{"formula": "monoclinic FeMn8Ge7N16", "sg": "P2, #3", "xc": "r2SCAN+DMFT at 600 K with a fixed double counting", "resistivity's change with a tenth of the assumed scattering rate [%]": 2, "paramagnet's power factor at 600 K by DMFT [μW/(cm K²)]": 0.2, "paramagnet's electronic thermal conductivity at 600 K by DMFT [W/(m K)]": 0.6}